orthorhombic Ta2NbB4 in Immm, no. 71 was studied in r2SCAN meta-GGA, where its elastic stiffness C44 equals 257 GPa, its elastic stiffness C55 equals 213 GPa and its elastic stiffness C66 equals 264 GPa.

A substitutional Cr impurity at the Ga site in orthorhombic GaTeCl in Pnnm, no. 58 was studied in r2SCAN+rVV10 with HSE06 band edges, where its number of unpaired electrons per defect of charge +1 equals 2, its number of unpaired electrons per defect of charge 0 equals 3, its number of unpaired electrons per defect of charge -1 equals 4 and its number of unpaired electrons per defect of charge -3 equals 4.

tetragonal Cu3SbTe4 in I-42m, no. 121 (ion: Cu, by: vacancy, directions: 1) was studied in a learned potential (on structures that it relaxed and DFT didn't), where its Cu vacancy migration barrier along the lowest-energy path (machine-learning potential) equals 0.76 eV.

Within r2SCAN with HSE06 band edges, an O vacancy in orthorhombic Al2HfO5 in Cmcm, no. 63 (crystallographic site 8f, atomic coordinates (0, 0.31, 0.56)) (remark: further charges may be stable) is found to have a spectral width of the emission at T = 300 K (h⁺ capture, initial q = 0) of 0.92 eV.

crystalline W3Zr on amorphous Al2O3 with 2 O/nm² between them was studied in r2SCAN with HSE06 band edges (remark: a learned potential made the glass; doubtful), where its p-type Schottky barrier equals 4.374 eV.

Ti4GaC3 MAX phase was studied in r2SCAN meta-GGA, where its volume equals 11.9 Å³ per atom.

Within r2SCAN meta-GGA, hexagonal La3RuGa3Ge2 in P-62m, no. 189 is found to have a number of electrons in occupied 4s states per Ga atom of 1.1, a band center ε_4s − E_F of occupied Ga states of -6.34 eV, a number of electrons in occupied 4p states per Ga atom of 2.0, a band center ε_4p − E_F of occupied Ga states of -2.93 eV, a number of electrons in occupied 4s states per Ge atom of 1.3 and a band center ε_4s − E_F of occupied Ge states of -8.18 eV.

Within r2SCAN meta-GGA, rhombohedral MgAg12In6 in R-3, no. 148 is found to have a magnesium electric field gradient (V_zz) of 1.94 ×10²¹ V/m², an electric field gradient asymmetry η at the magnesium nucleus of 0.00, an unsigned quadrupole coupling constant (QCC) of Mg of 9.35 MHz, a max. NQR freq. (Mg) of 2.80 MHz, an indium electric field gradient (V_zz) of 8.34 ×10²¹ V/m² and an electric field gradient asymmetry η at the indium nucleus of 0.34.

Within r2SCAN+U, CoTiTeO6 in P-31c (remark: without LO-TO splitting) is found to have a highest-frequency Γ mode without LO–TO splitting of 718 cm⁻¹.

Within r2SCAN meta-GGA, trigonal STGS in P321, no. 150 (remark: signs depend on the cell's orientation) is found to have an electronic contribution to the electro-optic coefficient r11 of 0.32 pm/V and an electronic contribution to the electro-optic coefficient r41 of 0.00 pm/V.

Within r2SCAN+U, rhombohedral Sr3NiPtO6 in R-3c, no. 167 (temperature: 300 K) is found to have a κ_L,a of 2.9 W m-1 K-1, a κ_lat (b axis) of 2.9 W m-1 K-1 and a κ_ph ∥ c of 3.7 W m-1 K-1.

1L-Mg(OH)2/1L-In2Se3-tet was studied in r2SCAN+rVV10 with HSE06 band edges, where its conduction band offset of Mg(OH)2 with respect to In2Se3-tet equals 3.02 eV.